Simulation summary

Sm2MgIrO6 (P2_1/c) / r²SCAN / atomic volume: 12 Å³/atom
pyrophanite (manganese metatitanate) (R-3) / Boltzmann equation in r2SCAN+U / wave-like tunneling fraction of the lattice thermal conductivity at 300 K from the Boltzmann transport equation with r2SCAN+U: 6.02 % / average frequency-normalised phonon broadening at 300 K at the r2SCAN+U level: 2.5 %
Sc4CCl6 (Pbam) / r²SCAN / EFG tensor eigenvalue V_zz for C: -0.31 ×10²¹ V/m² / (V_xx − V_yy)/V_zz at the C site: 0.52
AgGaTe2(101) on a cubic GaN(110) substrate / r2SCAN+rVV10 / work of separation: 0.70 J/m^2 / shortest nearest-neighbor distance across the interface: 1.95 Å / interface dipole barrier: 0.16 eV